Simulation summary

1. monoclinic Ca1 Nd1 Ni1 O6 Ta1 (Pc): PBE0 (remark: 4f moments left out) magnetic moment per formula unit 0.00 μB
2. hexagonal Al1 Pa1 Pt2 (P6₃/mmc): DFT (r2SCAN) magnetic moment per formula unit 0.00 μB
3. orthorhombic Ba5 K1 Nb8 O26 Rb1 (Imm2): DFT (r2SCAN) magnetic moment per formula unit 0.00 μB
4. trigonal Cu3 O4 P1 (P3̄m1): r²SCAN+rVV10 magnetic moment per formula unit 0.00 μB
5. triclinic Hf7 O16 Ti1 (P1): hybrid DFT (HSE06) magnetic moment per formula unit 0.00 μB
6. hexagonal Ni3 O5 Ti1 (P6₃/mmc): r²SCAN+U (remark: the magnetic order is undecided) magnetic moment per formula unit 0.00 μB
7. tetragonal Cu1 P1 S4 Zn1 (I4̄): DFT (PBE) magnetic moment per formula unit 0.00 μB
8. CsHgScSe3 (P21/m): HSEsol magnetic moment per formula unit 0.00 μB
9. cubic Ag1 Ba2 H6 (Fm3̄m): DFT (r2SCAN) (remark: the magnetic order is undecided) magnetic moment per formula unit 0.26 μB
10. ScCu2Si2 (I4/mmm): DFT (PBE) magnetic moment per formula unit 0.00 μB
11. CuNb3O8 (C2/m): r²SCAN+rVV10 magnetic moment per formula unit 0.00 μB
12. orthorhombic Ba3 Nb2 O10 Ti1 (Cmcm): DFT (r2SCAN) magnetic moment per formula unit 0.00 μB